Computed values

Q: What does PET-OMat-S (machine-learned potential) give for K₂PtC₂ in P3̄m1, trigonal?
A: The cell volume V (Z = 1) is 123.0 Å³.

Task: estimate the DFT-r2SCAN result for HgSnN₂ in I4̄2d, tetragonal.
Answer: cell volume V (Z = 4) 257.6 Å³ and volume per atom 16.10 Å³

Task: estimate the PET-OMat-S (machine-learned potential) result for Ti₂In in I4/mmm, tetragonal.
Answer: cell volume V (Z = 2) 112.2 Å³

Task: estimate the DFT-r2SCAN result for LaBi2O4Br in P4/mmm.
Answer: cell volume V (Z = 1) 148.6 Å³

Q: What does r2SCAN+rVV10 give for Bi₂AlS₄Cl in C2/m, monoclinic?
A: The cell volume V (Z = 2) is 357.0 Å³ and the volume per atom is 22.31 Å³.

Q: What does PET-MAD-S 1.6 (machine-learned potential) give for Na4Ag2SbAs in Amm2?
A: The cell volume V (16 atoms) is 391.2 Å³.

Task: estimate the HSEsol+SOC result for ZrHf2CuN in P4/mmm.
Answer: cell volume V 81.75 Å³, number of atoms in the cell 5 and volume per atom 16.35 Å³

Q: What does SOGGA give for MgCu₂SnS₄ in P4̄2m, tetragonal?
A: The cell volume V (8 atoms) is 159.9 Å³ and the volume per atom is 19.99 Å³.

Task: estimate the DFT-PBEsol result for MgTlAs in P4/nmm, tetragonal.
Answer: cell volume V 146.7 Å³ and number of atoms in the cell 6

Task: estimate the r2SCAN+rVV10 result for ScPdSn in P6̄2c, hexagonal.
Answer: cell volume V (Z = 6) 345.4 Å³

Task: estimate the DFT-r2SCAN result for Ca₂BiO₂(AsO₄) in Cmc2₁, orthorhombic.
Answer: cell volume V (40 atoms) 587.2 Å³ and volume per atom 14.68 Å³

Task: estimate the AM05 result for Zn₃As₂ in P4₂/nmc, tetragonal.
Answer: cell volume V (40 atoms) 798.4 Å³ and volume per atom 19.96 Å³

Q: What does DFT-r2SCAN give for VFeB₄ in P6/mmm, hexagonal?
A: The cell volume V is 46.02 Å³, the number of formula units Z is 1 and the volume per atom is 7.670 Å³.

Q: What does DFT-PBE give for Li₄Rh₇As₆ in Im3̄m, cubic?
A: The cell volume V is 516.1 Å³ and the number of atoms in the cell is 34.

Task: estimate the DFT-r2SCAN result for ScZrTiB₆ in P6̄m2, hexagonal.
Answer: cell volume V 86.58 Å³, number of formula units Z 1 and volume per atom 9.620 Å³

Task: estimate the DFT-PBE result for MgTe in P6₄22, hexagonal.
Answer: cell volume V 182.6 Å³, number of formula units Z 3 and volume per atom 30.43 Å³

Task: estimate the r2SCAN+D3(BJ) result for HfCl₄ in P2/c, monoclinic (remark: doubtful).
Answer: cell volume V (Z = 2) 268.4 Å³

Q: What does DFT-PBEsol give for AlPO₄ in I4̄, tetragonal?
A: The cell volume V (Z = 2) is 189.3 Å³.

Q: What does vdW-DF3-opt2 give for AgBiP₂S₆ in P1̄, triclinic?
A: The cell volume V (20 atoms) is 434.8 Å³.

Task: estimate the PBE+D3(BJ) result for BiVSe₄ in P6̄m2, hexagonal.
Answer: cell volume V 138.3 Å³, number of formula units Z 1 and volume per atom 23.05 Å³

Task: estimate the DFT-r2SCAN result for Sc₃InN₂ in P6₃/mmc, hexagonal.
Answer: cell volume V 181.7 Å³, number of formula units Z 2 and volume per atom 15.14 Å³

Q: What does DFT-r2SCAN give for Ti3GeC2 in P63/mmc?
A: The cell volume V (12 atoms) is 147.2 Å³.

Q: What does DFT-r2SCAN give for Ba₃Fe₂O₅ in Immm, orthorhombic?
A: The cell volume V is 332.7 Å³, the number of formula units Z is 2 and the volume per atom is 16.63 Å³.

Task: estimate the DFT-HSE06 result for In₄P₂BiSb in P3m1, trigonal.
Answer: cell volume V 247.0 Å³ and number of atoms in the cell 8